DFT results

GaAlO₃ (R3m), freestanding sheet, 1 layer thick | PET-OMAD-S+D3(BJ) (machine-learned potential) (remark: doubtful: the reference from which the result counts may be unsound) | energy of cleavage 1.0 J/m2
KW₂O₆ (P4/m), wavelength: 633, thickness: 10 | r2SCAN, from the optical spectrum | Drude plasma frequency 3.37 eV